DFT results

Crystal; Space group; System; Method; Remark; Lowest stable q [e]
monoclinic HfO2; P21/c; S on O's site next to Si on Hf's site; hybrid DFT (HSE06); "some electrons of S_O–Si_Hf(-2) may be the host's own; a level of S_O–Si_Hf may be missing; shallow levels aren't counted"; -2